Within DFT-HSE06, a Li interstitial defect (Liᵢ) in amorphous SiO₂ (arithmetic mean over sites) (remark: this method missed its lab check; a learned potential made the glass; HSE06 spreads holes too much in silica) is found to have a vertical trap level above the valence band edge for q = 0 → +1 of 3.63 eV and an Ec − E_vert(0→+1) of 3.86 eV.

O-site H (HO) in amorphous La₂Si₂O₇ (arithmetic mean over sites) was studied in DFT-HSE06 (remark: this method missed its lab check; a learned potential made the glass), where its vertical trap level above the valence band edge for q = 0 → +1 equals 2.91 eV, its Ec − E_vert(0→+1) equals 2.93 eV, its vertical trap level above the valence band edge for q = 0 → -1 equals 5.69 eV, its Ec − E_vert(0→-1) equals 0.16 eV, its vertical trap level above the valence band edge for q = -1 → 0 equals 2.01 eV and its Ec − E_vert(-1→0) equals 3.92 eV.

Within DFT-HSE06, Al-site Si (SiAl) in amorphous Al₂O₃ (arithmetic mean over sites) (remark: this method missed its lab check; a learned potential made the glass; only 1 of 6 sites gave a value) is found to have a vertical trap level above the valence band edge for q = 0 → -1 of 6.24 eV and an Ec − E_vert(0→-1) of -0.69 eV.

Within DFT-HSE06, Co on Al's site in amorphous Al2SiO5 (mean over sites) (remark: this method missed its lab check; a learned potential made the glass; HSE06 spreads holes too much in silica; only 2 of 6 sites gave a value) is found to have a vertical trap level above the valence band edge for q = 0 → +1 of -0.53 eV and an Ec − E_vert(0→+1) of 6.19 eV.